When minyulite (KAl₂(PO₄)₂(OH)·4H₂O) is calculated with r²SCAN+rVV10, the potassium electric field gradient (V_zz) is -2.96 ×10²¹ V/m², the quadrupole asymmetry parameter for potassium is 0.88, the magnitude of C_Q(K) is 4.31 MHz, the highest NQR transition frequency for K is 2.42 MHz, the aluminum electric field gradient (V_zz) is -1.32 ×10²¹ V/m² and the quadrupole asymmetry parameter for aluminum is 0.40.
We ran DFT-HSE06 on CrRh₆Sn (P4/mmm, No. 123) and found that its N(E) within ~0.2 eV of E_F is 0.441 states/eV per atom, its DOS spin polarization near E_F is 4.89 % and its largest atomic spin magnetic moment is 2.878 μ_B.
When MgSc2SnO6 (P-3m1) is calculated with DFT-PBEsol (remark: without LO-TO splitting), the highest optical phonon frequency at Γ is 790 cm⁻¹.
We ran DFT-r2SCAN on Pb₄S₅Se₂Sn₄Te (Immm, No. 71) and found that its heat of formation is -0.5 eV per atom.